Calculated properties

| Crystal | Functional | Remark | Real part of the refractive index at 1550 nm |
|---|---|---|---|
| amorphous S82Ge18 | r2SCAN with HSE06's shift | a learned potential made the glass | 2.055 |
| amorphous Ge6Se94 | r2SCAN with HSE06's shift | a learned potential made the glass | 2.602 |
| amorphous Se95Ge5 | r2SCAN with HSE06's shift | a learned potential made the glass | 2.599 |
| amorphous Se55As39S6 | r2SCAN with HSE06's shift | a learned potential made the glass | 2.835 |
| amorphous Sb29Ge10Se61 | r2SCAN with HSE06's shift | a learned potential made the glass | 3.021 |
| amorphous Se81Ge11As8 | r2SCAN with HSE06's shift | a learned potential made the glass | 2.641 |
| amorphous Se71Ga17As7Sn5 | r2SCAN with HSE06's shift | a learned potential made the glass | 2.795 |
| amorphous Sb37Ge32Te31 | r2SCAN with HSE06's shift | a learned potential made the glass | 5.293 |
| amorphous As26S74 | r2SCAN with HSE06's shift | a learned potential made the glass | 2.330 |
| amorphous As27Ge5Se68 | r2SCAN with HSE06's shift | a learned potential made the glass | 2.729 |
| amorphous Sb40Se36Te24 | r2SCAN with HSE06's shift | a learned potential made the glass | 3.918 |
| amorphous As0.3Se0.7 | r2SCAN with HSE06's shift | a learned potential made the glass | 2.810 |